{"formula": "hexagonal InScN₂", "sg": "P-6m2, #187", "xc": "GGA-PBEsol", "cell volume per atom [Å3/atom]": 13.9}
{"formula": "rhombohedral CeB₂C", "sg": "R-3m, #166", "xc": "r²SCAN", "crystal elongation from the Wulff construction": 1, "flatness of the equilibrium crystal shape": 1.23, "relative area of the most exposed facet family in the Wulff construction [%]": 46, "average surface energy γ_avg of the Wulff particle [J/m2]": 1.66, "5 nm particle formation energy [eV per atom]": -0.439, "sphericity (Wulff construction)": 0.92}
{"formula": "monoclinic RbVBr₆", "sg": "C2/m, #12", "xc": "PET-OMat-S (machine-learned potential)", "lowest zone-center optical phonon frequency (negative if imaginary) [cm⁻¹]": 21.66}
{"formula": "tetragonal Y₂NiIr₄Si₃", "sg": "P-4m2, #115", "xc": "r²SCAN", "ωp [eV]": 2.61, "rms electron group velocity at EF [×10⁵ m/s]": 3.04, "λ × ρ0 [×10⁻¹⁶ Ω m²]": 23.0, "minimum unscreened plasma frequency [eV]": 1.10, "largest principal plasma frequency [eV]": 3.10, "ρλ product along the best axis [×10⁻¹⁶ Ω m²]": 16.4}
{"formula": "monoclinic Au₆Al₂Sn", "sg": "C2/m, #12", "xc": "r²SCAN", "Sn 5p electron count per atom (filled states)": 2.8, "barycentre of the filled part of the Sn 5p band referenced to the Fermi energy [eV]": -3.86}
{"formula": "BiCuPdSe3", "sg": "P212121", "case": "interstitial Bi, in the growth that favours it most", "xc": "r²SCAN with HSE06 band edges", "defect formation energy at the valence band maximum (q = +3) [eV]": 0.33}
{"formula": "monoclinic Ca₂Mg₃Pt₂In", "sg": "Cm, #8", "xc": "r²SCAN", "reflectance dip wavelength [nm]": 420, "dip reflectance [%]": 45}
{"formula": "rhombohedral Hf₃ZrS₈", "sg": "R-3m, #166", "case": "electron carriers", "xc": "HSE06 + SOC", "thermoelectric power at 900 K and a carrier density of 1e+18 cm⁻³ [μV K⁻¹]": -687, "thermoelectric power at 900 K and a carrier density of 1e+19 cm⁻³ [μV K⁻¹]": -489, "thermoelectric power at 900 K and a carrier density of 1e+20 cm⁻³ [μV K⁻¹]": -295, "thermoelectric power at 900 K and a carrier density of 1e+21 cm⁻³ [μV K⁻¹]": -123}
{"formula": "monoclinic Ag₂Zn₂Ga₇", "sg": "C2/c, #15", "xc": "r²SCAN", "nearest-neighbour Ga–Ga distance [Å]": 2.54, "Zn–Ga nearest-neighbor distance [Å]": 2.60, "Ag–Zn nearest-neighbor distance [Å]": 2.63}
{"formula": "monoclinic CuGaO₂", "sg": "C2/m, #12", "xc": "MS2", "computed band-gap energy [eV]": 0.85, "expt.": "CuGaO2 (delafossite): optical gap 3.6 eV (direct absorption edge)"}
{"formula": "monoclinic Cu₂CdGeTeS₃", "sg": "Cm, #8", "case": "S(Te) center, Δμ at the growth limit of lowest defect ΔHf", "xc": "r²SCAN with HSE06 band edges", "remark": "Its formation energy is below zero at every Fermi level, so either the crystal takes up this defect in bulk, or a competing phase that would limit it isn't listed", "formation energy (EF = Eg/2) [eV]": -0.15}
{"formula": "amorphous C-Si (37 at.% Si, balance C, mass density 2.143 g cm⁻³)", "xc": "r²SCAN+rVV10", "remark": "a learned potential made the glass; this method failed its lab check; its conductivities tend to be low", "κAF at 100 K [W m-1 K-1]": 0.399, "κAF at 150 K [W m-1 K-1]": 0.608, "κAF at 200 K [W m-1 K-1]": 0.753, "κAF at 250 K [W m-1 K-1]": 0.851, "κAF at 400 K [W m-1 K-1]": 1.00, "κAF at 500 K [W m-1 K-1]": 1.04}